{"formula": "Zn₄Pt₅Mo", "sg": "No. 123", "xc": "r2SCAN meta-GGA", "Mo-site field-gradient asymmetry parameter": 0.00}
{"formula": "Hf2ZrIr2In3", "sg": "Amm2", "xc": "r2SCAN meta-GGA", "Hf-site field-gradient asymmetry parameter": 0.28, "electric field gradient Vzz at Zr [×10²¹ V/m²]": 10.6, "Zr-site field-gradient asymmetry parameter": 0.28}
{"formula": "FeMnZr₂", "sg": "No. 123", "xc": "r2SCAN meta-GGA", "Fe-site field-gradient asymmetry parameter": 0.00}
{"formula": "Ir₂HfSi₂", "sg": "No. 139", "xc": "r2SCAN meta-GGA", "Hf-site field-gradient asymmetry parameter": 0.00, "electric field gradient Vzz at Si [×10²¹ V/m²]": -1.01, "Si-site field-gradient asymmetry parameter": 0.00}
{"formula": "AcLi₂RbI₆", "sg": "No. 148", "xc": "r2SCAN+rVV10", "Ac-site field-gradient asymmetry parameter": 0.00, "electric field gradient Vzz at I [×10²¹ V/m²]": 4.47, "I-site field-gradient asymmetry parameter": 0.45, "I quadrupolar coupling constant CQ (absolute value) [MHz]": 74.4, "highest-frequency I NQR line [MHz]": 21.5}
{"formula": "Na₃PTe₄", "sg": "No. 217", "xc": "r2SCAN+rVV10", "Te-site field-gradient asymmetry parameter": 0.00}
{"formula": "Y3RhPt2Zn2Sn", "sg": "Amm2", "xc": "r2SCAN meta-GGA", "Sn-site field-gradient asymmetry parameter": 0.97}
{"formula": "SrCa3", "sg": "C2/m", "xc": "r2SCAN meta-GGA", "Sr-site field-gradient asymmetry parameter": 0.81}
{"formula": "InZnYCa", "sg": "No. 99", "xc": "r2SCAN meta-GGA", "Zn-site field-gradient asymmetry parameter": 0.00, "Zn quadrupolar coupling constant CQ (absolute value) [MHz]": 9.03, "highest-frequency Zn NQR line [MHz]": 2.71}
{"formula": "Ba3Cu", "sg": "Cmcm", "xc": "r2SCAN+rVV10", "Cu-site field-gradient asymmetry parameter": 0.79}
{"formula": "SnNpHgBr₆", "sg": "No. 149", "xc": "r2SCAN+rVV10", "Sn-site field-gradient asymmetry parameter": 0.00, "electric field gradient Vzz at Br [×10²¹ V/m²]": -12.5, "Br-site field-gradient asymmetry parameter": 0.62, "Br quadrupolar coupling constant CQ (absolute value) [MHz]": 93.0, "highest-frequency Br NQR line [MHz]": 49.4}
{"formula": "Cs2LiPuAt6", "sg": "Fm-3m", "xc": "r2SCAN+rVV10", "At-site field-gradient asymmetry parameter": 0.04}
{"formula": "PtBa₆P", "sg": "No. 12", "xc": "r2SCAN+rVV10", "P-site field-gradient asymmetry parameter": 0.15}
{"formula": "spinel Cr₂HgO₄", "xc": "r2SCAN+U", "O-site field-gradient asymmetry parameter": 0.00, "O quadrupolar coupling constant CQ (absolute value) [MHz]": 1.43, "highest-frequency O NQR line [MHz]": 0.428}
{"formula": "Ni₂GdO₄", "sg": "No. 227", "xc": "r2SCAN+U", "O-site field-gradient asymmetry parameter": 0.00, "O quadrupolar coupling constant CQ (absolute value) [MHz]": 3.75, "highest-frequency O NQR line [MHz]": 1.12}
{"formula": "Ga₄Mn₃LaO₁₂", "sg": "No. 204", "xc": "r2SCAN+U", "Ga-site field-gradient asymmetry parameter": 0.00, "Ga quadrupolar coupling constant CQ (absolute value) [MHz]": 0.581, "highest-frequency Ga NQR line [MHz]": 0.290, "electric field gradient Vzz at O [×10²¹ V/m²]": -6.46, "O-site field-gradient asymmetry parameter": 0.21, "O quadrupolar coupling constant CQ (absolute value) [MHz]": 4.00}
{"formula": "La2Au4ZnGe3", "sg": "P-4m2", "xc": "r2SCAN meta-GGA", "La-site field-gradient asymmetry parameter": 0.99, "La quadrupolar coupling constant CQ (absolute value) [MHz]": 22.8, "highest-frequency La NQR line [MHz]": 4.37, "electric field gradient Vzz at Zn [×10²¹ V/m²]": -2.68, "Zn-site field-gradient asymmetry parameter": 0.00}
{"formula": "HgMnF6", "sg": "R-3", "xc": "r2SCAN+U", "Mn-site field-gradient asymmetry parameter": 0.00, "electric field gradient Vzz at F [×10²¹ V/m²]": 14.9, "F-site field-gradient asymmetry parameter": 0.33}
{"formula": "Ba₄NaSb₃O₁₂", "sg": "No. 229", "xc": "r2SCAN meta-GGA", "Sb-site field-gradient asymmetry parameter": 0.00, "Sb quadrupolar coupling constant CQ (absolute value) [MHz]": 433, "highest-frequency Sb NQR line [MHz]": 130}
{"formula": "AgCuHgGeS4", "sg": "I-4", "xc": "r2SCAN meta-GGA", "Ag-site field-gradient asymmetry parameter": 0.00, "electric field gradient Vzz at Cu [×10²¹ V/m²]": -2.01, "Cu-site field-gradient asymmetry parameter": 0.00, "Cu quadrupolar coupling constant CQ (absolute value) [MHz]": 10.7, "highest-frequency Cu NQR line [MHz]": 5.34}
{"formula": "HfNiPtCu", "sg": "I-4m2", "xc": "r2SCAN meta-GGA", "Hf-site field-gradient asymmetry parameter": 0.00, "electric field gradient Vzz at Ni [×10²¹ V/m²]": 0.56, "Ni-site field-gradient asymmetry parameter": 0.00}
{"formula": "PtRhTa₂", "sg": "No. 139", "xc": "r2SCAN meta-GGA", "Ta-site field-gradient asymmetry parameter": 0.00, "electric field gradient Vzz at Rh [×10²¹ V/m²]": -2.97, "Rh-site field-gradient asymmetry parameter": 0.00}
{"formula": "Pt₂Pd₉Ni", "sg": "No. 123", "xc": "r2SCAN meta-GGA", "Ni-site field-gradient asymmetry parameter": 0.00}
{"formula": "SnInPt₂Ba", "sg": "No. 129", "xc": "r2SCAN meta-GGA", "Ba-site field-gradient asymmetry parameter": 0.00, "electric field gradient Vzz at In [×10²¹ V/m²]": -6.54, "In-site field-gradient asymmetry parameter": 0.00}